crystal & symmetry & system & method & remark & result \\
\hline
cubic perovskite BaNbO$_{3}$ & Pm$\bar{3}$m & - & DFT (r2SCAN) & - & adhesion work on the Cu(001) surface (r2SCAN meta-GGA) 1.18 J/m^2 \\
Fe$_{3}$Ni$_{4}$ (010) & Immm & film thickness 8.8 Å & DFT-LDA & - & magnetic moment per atom 1.55 Bohr magnetons per atom \\
BiGa2Al(BO3)4 & C2 & - & DFT (r2SCAN) & signs depend on the cell's orientation & d14 coefficient 3.4 pC/N; d16 coefficient -0.1 pC/N; d21 coefficient -4.0 pC/N; d22 coefficient 3.3 pC/N; d23 coefficient 0.7 pC/N; d25 coefficient 2.1 pC/N \\
C15 Co$_{2}$Ti & Fd$\bar{3}$m & (110) biaxial strain, ε$_{∥}$ = +3%, ε$_{⊥}$ = 0 & DFT (PBEsol) & - & lowest optical phonon frequency at Γ (imaginary shown as negative) -46.89 cm⁻¹ \\